Calculated properties

At the DFT-r2SCAN level, C11b Hf2Cu shows a cell volume of 111.2 Å³ and a number of formula units Z of 2.
According to DFT-r2SCAN, Rh2BeAl (space group P4/mmm) has a cell volume (Z = 1) of 47.52 Å³ and a volume per atom of 11.88 Å³.
According to DFT-HSE06, Cr3Te2Se2 (space group C2/m, #12) has a cell volume (14 atoms) of 324.3 Å³.
At the r2SCANh level, CaGa2O4 (space group P21/c, #14) shows a cell volume of 736.4 Å³ and a number of atoms in the cell of 56.
At the DFT-PBEsol level, Ti8SnO (space group C2221, #20) shows a cell volume of 628.8 Å³ and a number of atoms in the cell of 40.
At the PET-OMAD-S (machine-learned potential) level, Ge-III shows a cell volume (12 atoms) of 242.9 Å³.
According to DFT-PBE, IrWO5 (space group I4mm, #107) has a cell volume of 240.1 Å³, a number of atoms in the cell of 14 and a volume per atom of 17.15 Å³.
At the DFT-r2SCAN level, LiAg2SbS4 (space group I-4, #82) shows a cell volume (Z = 2) of 372.7 Å³ and a volume per atom of 23.29 Å³.
According to optPBE-vdW, CaMg2Sb2O8 (space group P-3, #147) has a cell volume of 216.9 Å³, a number of atoms in the cell of 13 and a volume per atom of 16.68 Å³.
At the r2SCAN+rVV10 level, Sc4Bi3Se (space group P-6m2, #187) shows a cell volume (Z = 1) of 204.6 Å³.
According to PET-OMat-S (machine-learned potential), LiCuGa2Se4 (space group I-42m, #121) has a cell volume (16 atoms) of 368.6 Å³ and a volume per atom of 23.04 Å³.
According to MACE-MPA-0 (machine-learned potential), Na3H6VO7 (space group R3) has a cell volume (hexagonal axes, Z = 3) of 508.1 Å³ and a volume per atom of 9.963 Å³.
At the r2SCAN+rVV10 level, Mn2PtGe (space group P4/mmm, #123) shows a cell volume of 58.74 Å³ and a number of atoms in the cell of 4.
According to DFT-r2SCAN, WNi2 (space group Cmcm, #63) has a cell volume (Z = 4) of 145.9 Å³.
At the DFT (LDA) level, MnBN2 (space group P-6m2) shows a cell volume (Z = 1) of 47.89 Å³.
At the DFT-PBEsol level, pyrite-type SnO2 (space group Pa-3) shows a cell volume of 134.0 Å³ and a number of formula units Z of 4.